Computed values

1. Ge3 In1 Si6 (space group I-4m2): DFT (PBEsol) volume of the conventional unit cell 438.6 Å³, number of formula units Z 2
2. Al3 Ga1 Sb4 (space group P-43m): r2SCAN+rVV10 volume of the conventional unit cell 232.2 Å³, number of formula units Z 1
3. F3 Fr1 H1 (space group P2_1/c): r2SCAN meta-GGA volume of the conventional unit cell 404.8 Å³, number of formula units Z 4
4. MgAlGe (space group P4/nmm): r2SCAN meta-GGA volume of the conventional unit cell 110.8 Å³, number of formula units Z 2, volume per atom 18.47 Å³